Calculated properties

Mn5Fe3 in R32, no. 155 by DFT-PBEsol -> unit cell volume (hexagonal axes) 254.4 Å³, number of atoms in the cell 24
(O2)Al2F8 in P-1, no. 2 by r²SCAN+rVV10 -> unit cell volume 839.5 Å³, number of formula units Z 6
Zn2Ni3GaO8 in C2/m, no. 12 by DFT-r2SCAN -> unit cell volume 277.2 Å³, number of atoms in the cell 28
NbMoCu2Al4 in P-4m2, no. 115 by r²SCAN+SOC -> unit cell volume (Z = 1) 116.7 Å³, volume per atom 14.59 Å³
Bi2S3 in R-3, no. 148 by PET-OMat-S (machine-learned potential) -> unit cell volume (hexagonal axes) 900.0 Å³, number of formula units Z 6
TaCrPt6 in P4/mmm, no. 123 by DFT-r2SCAN -> unit cell volume 122.5 Å³, number of formula units Z 1
Li4ZnP2 in R-3m, no. 166 by DFT-r2SCAN -> unit cell volume (hexagonal axes) 377.7 Å³, number of atoms in the cell 21
NbN in I41md by SevenNet-l3i5 (machine-learned potential) -> unit cell volume 88.59 Å³, number of atoms in the cell 8